We ran GGA-PBEsol on SnSi2S5O (space group P1) and found that its cell volume V is 196.3 Å³ and its number of formula units Z is 1. We ran r²SCAN+rVV10 on triclinic C12H32Cl2MgN4O6 (space group P-1) and found that its cell volume V is 507.3 Å³, its number of formula units Z is 1 and its volume per atom is 8.900 Å³. We ran r²SCAN on LaCeMg2Hg4 (space group R-3m) and found that its unit-cell volume (hexagonal axes) is 597.8 Å³ and its number of formula units Z is 3. We ran r²SCAN on Ta4Mo3WN4 (space group I4mm) and found that its volume of the unit cell (24 atoms) is 297.8 Å³. We ran rev-vdW-DF2 on Hf2ZrSe4Te2 (space group Cm) and found that its volume of the unit cell (Z = 2) is 481.8 Å³. We ran GGA-PBEsol on orthorhombic Ba2Ca2ZnCu (space group Amm2) and found that its unit cell volume is 423.2 Å³ and its number of atoms in the cell is 12. We ran rev-vdW-DF2 on monoclinic Hf2S2SeTe (space group Cm) and found that its cell volume V is 300.9 Å³ and its number of atoms in the cell is 12. We ran GGA-PBEsol on orthorhombic TlNa4Cl5 (space group Immm) and found that its cell volume V is 486.6 Å³ and its number of atoms in the cell is 20. When rhombohedral Ti2Te2P (space group R-3m) is calculated with optB88-vdW, the unit cell volume (hexagonal axes, 15 atoms) is 341.9 Å³. We ran r²SCAN+U on monoclinic BaGa2O(AsO4)2 (space group C2) and found that its unit cell volume (Z = 2) is 401.0 Å³ and its volume per atom is 14.32 Å³. When Sr2UCu2S5 (space group C2/m) is calculated with GGA-PBEsol, the volume of the unit cell (Z = 2) is 413.3 Å³. When rock-salt yttrium monoselenide (space group Fm-3m) is calculated with GGA-PBEsol, the volume of the unit cell (8 atoms) is 184.2 Å³. When cubic Zn4SeS3 (space group P-43m) is calculated with PET-MAD-S 1.6 (machine-learned potential), the conventional cell volume (8 atoms) is 162.8 Å³. We ran HSE on rhombohedral Ba3In2O6 (space group R-3c) and found that its unit cell volume (hexagonal axes, Z = 6) is 1096 Å³. When MgCdHg3S5 (space group R3m) is calculated with GGA-PBEsol, the unit-cell volume (hexagonal axes) is 739.2 Å³ and the number of atoms in the cell is 30. When La2HfRuAs2O2 (space group P-4m2) is calculated with r²SCAN, the volume of the unit cell is 154.3 Å³, the number of formula units Z is 1 and the volume per atom is 19.29 Å³. We ran r²SCAN on orthorhombic NbMo3 (space group Cmmm) and found that its cell volume is 129.5 Å³ and its number of formula units Z is 2. We ran GGA-PBEsol on AlSnO3 (space group P-31m) and found that its conventional cell volume is 138.5 Å³ and its number of atoms in the cell is 10. When α-tungsten monoboride is calculated with optB88-vdW, the volume of the conventional unit cell (Z = 8) is 168.3 Å³. We ran r²SCAN on orthorhombic LiCuZrS3 (space group Cmc2_1) and found that its unit cell volume (Z = 4) is 453.1 Å³. We ran r²SCANh on triclinic PbZn12Si5O24 (space group P1) and found that its unit cell volume (Z = 1) is 534.2 Å³. When tetragonal BiPtAlSe4 (space group P4/nmm) is calculated with r²SCAN+rVV10, the conventional cell volume (Z = 2) is 351.8 Å³ and the volume per atom is 25.13 Å³. We ran PET-OMAD-S (machine-learned potential) on L12 Pd3Sn (space group Pm-3m) and found that its conventional cell volume (Z = 1) is 62.68 Å³ and its volume per atom is 15.67 Å³. When triclinic Ca4AsP11 (space group P1) is calculated with PET-OMat-S (machine-learned potential), the unit cell volume is 362.4 Å³, the number of formula units Z is 1 and the volume per atom is 22.65 Å³.